[r²SCAN] LiTaAl2 [P4/mmm]: bulk modulus B = 98 GPa
[r2SCAN with HSE06's shift] As23Te16Se61 glass (remark: a learned potential made the glass; this method failed a lab check: Tauc gap, between like materials): calculated Tauc optical gap = 1.251 eV
[r2SCAN+rVV10] RuAl(110) on YOF(0001) (rhombohedral oxyfluoride structure): equilibrium interfacial distance d0 = 2.23 Å
[GW (G₀W₀@r2SCAN)] BeCu2GeS4 [I-4], -1% biaxial strain in the (001) plane: strong-absorption edge at α = 10 × 10⁴ cm⁻¹ = 2.644 eV, spectral reflectance at 589 nm = 25.35 %, refractive index at a wavelength of 589 nm = 3.028, optical extinction coefficient at a wavelength of 589 nm = 0.007, refractive index at a wavelength of 193 nm = 2.503, optical extinction coefficient at a wavelength of 193 nm = 1.703